Calculated properties

r2SCAN run on Cu2Cr3TaS8 (Pmma) finished: average Bader charge of Cu = 0.61 e, average Bader charge of Cr = 1.39 e, average Bader charge of Ta = 2.13 e, average Bader charge of S = -0.94 e
r2SCAN run on V2CrCo3 (Cmmm) finished: average Bader charge of V = 0.95 e, average Bader charge of Cr = 0.55 e, average Bader charge of Co = -0.82 e
r2SCAN run on HfTiZnAl (P4mm) finished: average Bader charge of Hf = 0.75 e, average Bader charge of Ti = 0.94 e, average Bader charge of Zn = -0.96 e, average Bader charge of Al = -0.73 e
r²SCAN+rVV10 run on C3H8NaO6P (P21/c) finished: average Bader charge of Na = 0.89 e, average Bader charge of H = 0.26 e, average Bader charge of C = 0.55 e, average Bader charge of P = 3.36 e, average Bader charge of O = -1.34 e